* MgMn2P2 (I4/mmm): DFT (r2SCAN) unit cell volume (Z = 2) 135.3 Å³
* ilmenite ZnSnO3: MACE-MPA-0 (machine-learned potential) unit cell volume (hexagonal axes, Z = 6) 356.7 Å³
* Cd2PbHg3S3Se3 (P31m): PET-OMat-S (machine-learned potential) unit cell volume (Z = 1) 359.9 Å³
* Hf3GaGe4Te (I-4m2): r2SCAN+rVV10 unit cell volume 677.2 Å³, number of formula units Z 4, volume per atom 18.81 Å³
* Zr2NbAu (P4/mmm): hybrid DFT (HSE06) unit cell volume 79.81 Å³, number of atoms in the cell 4
* Rb2Pt3Se4 (Fmmm): vdW-DF3-opt2 unit cell volume 960.4 Å³, number of formula units Z 4, volume per atom 26.68 Å³
* YCrGeO5 (C2/c): r2SCAN+U unit cell volume (Z = 4) 375.0 Å³
* Mg4PTe2Br (Pmm2): PET-MAD-S 1.6 (machine-learned potential) unit cell volume 246.2 Å³, number of atoms in the cell 8
* ScBiO3 (Cc): DFT-PBEsol unit cell volume 539.1 Å³, number of atoms in the cell 40, volume per atom 13.48 Å³
* Rb3CuI2 (Immm): PET-MAD-S 1.6 (machine-learned potential) unit cell volume 579.6 Å³, number of atoms in the cell 12
* SnPbS2 (Pm): DFT (LDA) unit cell volume (Z = 1) 94.04 Å³
* Ag4ICl5 (C2/m): DFT (r2SCAN) unit cell volume 475.8 Å³, number of formula units Z 2
* K2La2Ti3O10 (I4/mmm): CHGNet 0.3.0 (machine-learned potential) unit cell volume (34 atoms) 459.5 Å³
* ZrPtAl (P-62m): DFT (r2SCAN) unit cell volume 159.6 Å³, number of atoms in the cell 9
* BaAu2Bi2 (Cmmm): DFT-PBE unit cell volume 589.0 Å³, number of formula units Z 4, volume per atom 29.45 Å³
* TaNiSb2 (Pnma): DFT (r2SCAN) unit cell volume 301.1 Å³, number of formula units Z 4, volume per atom 18.82 Å³
* Cd5ZnSSe5 (P3m1): PET-MAD-S 1.6 (machine-learned potential) unit cell volume (12 atoms) 326.7 Å³
* CoAl2O4 spinel: DFT-PBE unit cell volume (56 atoms) 544.9 Å³
* Sc2S3 (Fddd): GAM unit cell volume 1754 Å³, number of atoms in the cell 80
* GaBP2 (P3m1): SCAN unit cell volume 63.64 Å³, number of formula units Z 1
* ordered NbW0.5Mo0.5Se4 (Pmm2): GFN1-xTB (tight binding) (remark: doubtful: it relaxed to a cell whose proportions differ from the given one's by over 8%) unit cell volume (12 atoms) 222.4 Å³
* ordered CdSe0.25Te0.75 (Pm): PET-OMAD-S (machine-learned potential) unit cell volume 261.2 Å³, number of atoms in the cell 8
* BeCd4Se2Te3 (Cm): DFT (r2SCAN) unit cell volume (Z = 2) 596.1 Å³
* pyrite-type PtBi2 (Pa-3): PET-MAD-S 1.6 (machine-learned potential) unit cell volume (Z = 4) 309.9 Å³, volume per atom 25.82 Å³